DFT results

At the r2SCAN level, SrMg2 (Fd-3m) shows an elastic tensor component C11 of 42.9 GPa, an elastic tensor component C12 of 19.0 GPa and an elastic tensor component C44 of 21.7 GPa.

At the r2SCAN level, Y₃Ga₄Ge₂ (C2/m, no. 12) shows an elastic tensor component C44 of 48.3 GPa, an elastic tensor component C55 of 43.5 GPa, an elastic tensor component C66 of 79.8 GPa, an elastic tensor component C15 of -17.8 GPa, an elastic tensor component C25 of -6.5 GPa and an elastic tensor component C35 of -28.3 GPa.